First-principles data

Compound & Symmetry & Method & Result \\
\hline
Y$_2$RuPdGa$_4$ & Amm2 & r2SCAN & energy above the convex hull 37 meV per atom; E$_{coh}$ 4.47 eV/atom; D(E$_F$) 0.68 per eV per atom; bare Sommerfeld coefficient 12.72 mJ/(mol K²); ρ 7.55 g/cm^3 \\
Pd4Pt4Ga & I4/mmm & r2SCAN & energy above the convex hull 2 meV per atom; E$_{coh}$ 4.90 eV/atom; D(E$_F$) 1.03 per eV per atom; bare Sommerfeld coefficient 21.78 mJ/(mol K²); ρ 15.81 g/cm^3; SOC-corrected formation energy -0.238 eV/atom \\
Th$_2$Cr$_2$C$_3$ & C2/m & r2SCAN & energy above the convex hull 45 meV per atom; E$_{coh}$ 6.20 eV/atom; D(E$_F$) 0.44 per eV per atom; bare Sommerfeld coefficient 7.35 mJ/(mol K²); ρ 9.67 g/cm^3; SOC-corrected formation energy -0.245 eV/atom \\
PrRu2B2 & Fddd & r2SCAN & energy above the convex hull 0.0 meV per atom; D(E$_F$) 0.41 per eV per atom; bare Sommerfeld coefficient 4.85 mJ/(mol K²); ρ 8.11 g/cm^3 \\
AgPd2Te4 & P2/m & r2SCAN+rVV10 & energy above the convex hull 54 meV per atom; E$_{coh}$ 3.40 eV/atom; D(E$_F$) 0.40 per eV per atom; bare Sommerfeld coefficient 6.51 mJ/(mol K²); ρ 8.03 g/cm^3; SOC-corrected formation energy -0.238 eV/atom \\
CsRu$_2$O$_8$ & R$\bar{3}$m & r2SCAN & energy above the convex hull 26 meV per atom; E$_{coh}$ 4.25 eV/atom; D(E$_F$) 0.64 per eV per atom; bare Sommerfeld coefficient 16.6 mJ/(mol K²); ρ 3.73 g/cm^3 \\
ScMg$_3$In$_4$ & I4/mmm & r2SCAN & energy above the convex hull 34 meV per atom; E$_{coh}$ 2.60 eV/atom; D(E$_F$) 0.42 per eV per atom; bare Sommerfeld coefficient 8.00 mJ/(mol K²); ρ 5.38 g/cm^3 \\
Zr$_3$CoIn & C2/m & r2SCAN & energy above the convex hull 113 meV per atom; E$_{coh}$ 5.06 eV/atom; D(E$_F$) 0.72 per eV per atom; bare Sommerfeld coefficient 8.50 mJ/(mol K²); ρ 7.27 g/cm^3 \\
ScZr$_2$Sn & Cmcm & r2SCAN & energy above the convex hull 10 meV per atom; E$_{coh}$ 5.13 eV/atom; D(E$_F$) 0.43 per eV per atom; bare Sommerfeld coefficient 4.08 mJ/(mol K²); ρ 6.03 g/cm^3; SOC-corrected formation energy -0.461 eV/atom \\
Zr$_8$C$_3$ON$_3$ & R$\bar{3}$m & r2SCAN & energy above the convex hull 86 meV per atom; E$_{coh}$ 7.26 eV/atom; D(E$_F$) 0.48 per eV per atom; bare Sommerfeld coefficient 16.9 mJ/(mol K²); ρ 6.86 g/cm^3 \\
RuSb & Pnma & r2SCAN & energy above the convex hull 65 meV per atom; E$_{coh}$ 4.57 eV/atom; D(E$_F$) 0.94 per eV per atom; bare Sommerfeld coefficient 4.42 mJ/(mol K²); ρ 10 g/cm^3; SOC-corrected formation energy -0.143 eV/atom \\
HfZrTiNi$_4$As$_4$ & Pm & r2SCAN & energy above the convex hull 27 meV per atom; E$_{coh}$ 5.05 eV/atom; D(E$_F$) 0.23 per eV per atom; bare Sommerfeld coefficient 5.8 mJ/(mol K²); ρ 8.29 g/cm^3; SOC-corrected formation energy -0.792 eV/atom \\
ScVCo & Imma & r2SCAN & energy above the convex hull 95 meV per atom; E$_{coh}$ 4.58 eV/atom; D(E$_F$) 0.77 per eV per atom; bare Sommerfeld coefficient 5.46 mJ/(mol K²); ρ 5.81 g/cm^3 \\
Fe$_5$Co$_3$ & P4/mmm & r2SCAN & energy above the convex hull 0.0 meV per atom; E$_{coh}$ 4.87 eV/atom; D(E$_F$) 0.28 per eV per atom; bare Sommerfeld coefficient 5.36 mJ/(mol K²); ρ 8.29 g/cm^3 \\
Ti$_6$Fe$_5$Ru & Immm & r2SCAN & energy above the convex hull 11 meV per atom; E$_{coh}$ 5.13 eV/atom; D(E$_F$) 0.19 per eV per atom; bare Sommerfeld coefficient 5.3 mJ/(mol K²); ρ 7.11 g/cm^3 \\
Ni$_3$RhSe$_8$ & P$\bar{3}$m1 & r2SCAN+rVV10 & energy above the convex hull 11 meV per atom; E$_{coh}$ 3.89 eV/atom; D(E$_F$) 0.29 per eV per atom; bare Sommerfeld coefficient 8.3 mJ/(mol K²); ρ 6.82 g/cm^3 \\